Calculated properties

HSE06 + SOC gives Y2Ag2TeSe3 (Cm) an undoped electrical conductivity over relaxation time at 900 K of 0.00040 ×10¹⁸ per Ω m s.
HSE06 + SOC gives CaTiS3 (Pnma) an undoped electrical conductivity over relaxation time along the a axis at 600 K of 0.00042 ×10¹⁸ per Ω m s, an undoped electrical conductivity over relaxation time along the a axis at 900 K of 0.022 ×10¹⁸ per Ω m s, an intrinsic electrical conductivity in the b direction divided by the relaxation time at 600 K of 0.00067 ×10¹⁸ per Ω m s, an intrinsic electrical conductivity in the b direction divided by the relaxation time at 900 K of 0.029 ×10¹⁸ per Ω m s, an intrinsic c-axis conductivity per unit relaxation time (σ_c/τ) at T = 600 K of 0.00042 ×10¹⁸ per Ω m s and an intrinsic c-axis conductivity per unit relaxation time (σ_c/τ) at T = 900 K of 0.021 ×10¹⁸ per Ω m s.
r2SCAN + SOC gives Ga2SiSe (I-42d) an undoped electrical conductivity over relaxation time along the a axis at 600 K of 2.7e-05 ×10¹⁸ per Ω m s, an undoped electrical conductivity over relaxation time along the a axis at 900 K of 0.0044 ×10¹⁸ per Ω m s, an intrinsic c-axis conductivity per unit relaxation time (σ_c/τ) at T = 600 K of 2.8e-05 ×10¹⁸ per Ω m s and an intrinsic c-axis conductivity per unit relaxation time (σ_c/τ) at T = 900 K of 0.0045 ×10¹⁸ per Ω m s.
r2SCAN + SOC gives BaCaAs2 (P-62m) (remark: The undoped crystal's own electrons and holes change the coefficient by 10 μV/K or more up to 10¹⁹ per cm³ at 300 K, up to 10²⁰ at 600 K and up to 10²⁰ at 900 K, and the second set's often at heavier doping and lower temperature too. Those values, of which some even have their sign reversed, hang on the gap, and on giving electrons and holes the same relaxation time. r2SCAN usually makes a gap too narrow. HSE06 gives these bands a gap of 0.46 eV) an undoped electrical conductivity over relaxation time along the a axis at 300 K of 0.032 ×10¹⁸ per Ω m s, an undoped electrical conductivity over relaxation time along the a axis at 600 K of 0.39 ×10¹⁸ per Ω m s, an undoped electrical conductivity over relaxation time along the a axis at 900 K of 0.99 ×10¹⁸ per Ω m s, an intrinsic c-axis conductivity per unit relaxation time (σ_c/τ) at T = 300 K of 0.27 ×10¹⁸ per Ω m s, an intrinsic c-axis conductivity per unit relaxation time (σ_c/τ) at T = 600 K of 4.0 ×10¹⁸ per Ω m s and an intrinsic c-axis conductivity per unit relaxation time (σ_c/τ) at T = 900 K of 13 ×10¹⁸ per Ω m s.
HSE06 + SOC gives K4P3 (Cmcm) an intrinsic c-axis conductivity per unit relaxation time (σ_c/τ) at T = 300 K of 12 ×10¹⁸ per Ω m s, an intrinsic c-axis conductivity per unit relaxation time (σ_c/τ) at T = 600 K of 13 ×10¹⁸ per Ω m s and an intrinsic c-axis conductivity per unit relaxation time (σ_c/τ) at T = 900 K of 15 ×10¹⁸ per Ω m s.
r2SCAN + SOC gives Ag4HgGe2S7 (Cc) (remark: The undoped crystal's own electrons and holes change the coefficient by 10 μV/K or more up to 10¹⁹ per cm³ at 900 K, and the second set's often at heavier doping and lower temperature too. Those values, of which some even have their sign reversed, hang on the gap, and on giving electrons and holes the same relaxation time. r2SCAN usually makes a gap too narrow. HSE06 gives these bands a gap of 1.62 eV) an undoped electrical conductivity over relaxation time at 600 K of 0.00092 ×10¹⁸ per Ω m s and an undoped electrical conductivity over relaxation time at 900 K of 0.032 ×10¹⁸ per Ω m s.
r2SCAN + SOC gives ThAgPO (P4/nmm) (remark: The undoped crystal's own electrons and holes change the coefficient by 10 μV/K or more up to 10¹⁸ per cm³ at 300 K, up to 10¹⁹ at 600 K and up to 10¹⁹ at 900 K, and the second set's often at heavier doping and lower temperature too. Those values hang on the gap, and on giving electrons and holes the same relaxation time. r2SCAN usually makes a gap too narrow. HSE06 gives these bands a gap of 0.30 eV) an undoped electrical conductivity over relaxation time along the a axis at 300 K of 0.19 ×10¹⁸ per Ω m s, an undoped electrical conductivity over relaxation time along the a axis at 600 K of 1.1 ×10¹⁸ per Ω m s, an undoped electrical conductivity over relaxation time along the a axis at 900 K of 2.7 ×10¹⁸ per Ω m s, an intrinsic c-axis conductivity per unit relaxation time (σ_c/τ) at T = 300 K of 0.046 ×10¹⁸ per Ω m s, an intrinsic c-axis conductivity per unit relaxation time (σ_c/τ) at T = 600 K of 0.29 ×10¹⁸ per Ω m s and an intrinsic c-axis conductivity per unit relaxation time (σ_c/τ) at T = 900 K of 0.67 ×10¹⁸ per Ω m s.
r2SCAN + SOC predicts that Cu2ZnSnSe2S2 (Fmm2) (remark: The undoped crystal's own electrons and holes change the coefficient by 10 μV/K or more up to 10¹⁸ per cm³ at 300 K, up to 10¹⁹ at 600 K and up to 10²⁰ at 900 K, and the second set's often at heavier doping and lower temperature too. Those values, of which some even have their sign reversed, hang on the gap, and on giving electrons and holes the same relaxation time. r2SCAN usually makes a gap too narrow. HSE06 gives these bands a gap of 0.82 eV) has an intrinsic c-axis conductivity per unit relaxation time (σ_c/τ) at T = 300 K of 0.064 ×10¹⁸ per Ω m s, an intrinsic c-axis conductivity per unit relaxation time (σ_c/τ) at T = 600 K of 0.64 ×10¹⁸ per Ω m s and an intrinsic c-axis conductivity per unit relaxation time (σ_c/τ) at T = 900 K of 1.8 ×10¹⁸ per Ω m s.
r2SCAN + SOC predicts that Ba2GaSnP (P21/m) (remark: The undoped crystal's own electrons and holes change the coefficient by 10 μV/K or more up to 10¹⁹ per cm³ at 300 K, up to 10²⁰ at 600 K and up to 10²⁰ at 900 K, and the second set's often at heavier doping and lower temperature too. Those values hang on the gap, and on giving electrons and holes the same relaxation time. r2SCAN usually makes a gap too narrow. HSE06 gives these bands a gap of 0.25 eV) has an undoped electrical conductivity over relaxation time along the best-conducting direction at 300 K of 2.9 ×10¹⁸ per Ω m s, an undoped electrical conductivity over relaxation time along the best-conducting direction at 600 K of 11 ×10¹⁸ per Ω m s, an undoped electrical conductivity over relaxation time along the best-conducting direction at 900 K of 20 ×10¹⁸ per Ω m s, a second-highest principal conductivity over scattering time at 300 K without doping of 0.78 ×10¹⁸ per Ω m s, a second-highest principal conductivity over scattering time at 600 K without doping of 2.6 ×10¹⁸ per Ω m s and a second-highest principal conductivity over scattering time at 900 K without doping of 4.5 ×10¹⁸ per Ω m s.
HSE06 + SOC predicts that WO3 (Pm-3m) has an undoped electrical conductivity over relaxation time at 900 K of 0.0027 ×10¹⁸ per Ω m s.
HSE06 + SOC gives Ga2Te3 (I41md) an undoped electrical conductivity over relaxation time at 900 K of 0.0011 ×10¹⁸ per Ω m s.
HSE06 + SOC predicts that HfTi2Ni2Pd2As4 (Pm) has an undoped electrical conductivity over relaxation time at 300 K of 14 ×10¹⁸ per Ω m s, an undoped electrical conductivity over relaxation time at 600 K of 17 ×10¹⁸ per Ω m s and an undoped electrical conductivity over relaxation time at 900 K of 21 ×10¹⁸ per Ω m s.
r2SCAN + SOC gives TaNiP (Pnma) (remark: The undoped crystal's own electrons and holes change the coefficient by 10 μV/K or more up to 10²¹ per cm³ at 300 K, up to 10²¹ at 600 K and up to 10²¹ at 900 K, and the second set's often at heavier doping and lower temperature too. Those values hang on the overlap, and on giving electrons and holes the same relaxation time. r2SCAN can close a real gap. HSE06 gives these bands no gap) an undoped electrical conductivity over relaxation time along the a axis at 300 K of 63 ×10¹⁸ per Ω m s, an undoped electrical conductivity over relaxation time along the a axis at 600 K of 80 ×10¹⁸ per Ω m s, an undoped electrical conductivity over relaxation time along the a axis at 900 K of 100 ×10¹⁸ per Ω m s, an intrinsic electrical conductivity in the b direction divided by the relaxation time at 300 K of 56 ×10¹⁸ per Ω m s, an intrinsic electrical conductivity in the b direction divided by the relaxation time at 600 K of 70 ×10¹⁸ per Ω m s and an intrinsic electrical conductivity in the b direction divided by the relaxation time at 900 K of 85 ×10¹⁸ per Ω m s.
HSE06 + SOC gives defect chalcopyrite ZnIn2Te4 an undoped electrical conductivity over relaxation time at 900 K of 0.00054 ×10¹⁸ per Ω m s.
r2SCAN + SOC gives parkerite-type Rh3Bi2S2 (remark: The undoped crystal's own electrons and holes change the coefficient by 10 μV/K or more up to 10²¹ per cm³ at 300 K, up to 10²¹ at 600 K and up to 10²¹ at 900 K, and the second set's often at heavier doping and lower temperature too. Those values, of which some even have their sign reversed, hang on the overlap, and on giving electrons and holes the same relaxation time. r2SCAN can close a real gap) an undoped electrical conductivity over relaxation time at 300 K of 82 ×10¹⁸ per Ω m s, an undoped electrical conductivity over relaxation time at 600 K of 81 ×10¹⁸ per Ω m s and an undoped electrical conductivity over relaxation time at 900 K of 79 ×10¹⁸ per Ω m s.
r2SCAN + SOC gives Ti2TlC MAX phase (remark: The undoped crystal's own electrons and holes change the coefficient by 10 μV/K or more up to 10²¹ per cm³ at 300 K, up to 10²¹ at 600 K and up to 10²¹ at 900 K, and the second set's often at heavier doping and lower temperature too. Those values hang on the overlap, and on giving electrons and holes the same relaxation time. r2SCAN can close a real gap. HSE06 gives these bands no gap) an undoped electrical conductivity over relaxation time along the a axis at 300 K of 340 ×10¹⁸ per Ω m s, an undoped electrical conductivity over relaxation time along the a axis at 600 K of 340 ×10¹⁸ per Ω m s, an undoped electrical conductivity over relaxation time along the a axis at 900 K of 340 ×10¹⁸ per Ω m s, an intrinsic c-axis conductivity per unit relaxation time (σ_c/τ) at T = 300 K of 56 ×10¹⁸ per Ω m s, an intrinsic c-axis conductivity per unit relaxation time (σ_c/τ) at T = 600 K of 58 ×10¹⁸ per Ω m s and an intrinsic c-axis conductivity per unit relaxation time (σ_c/τ) at T = 900 K of 59 ×10¹⁸ per Ω m s.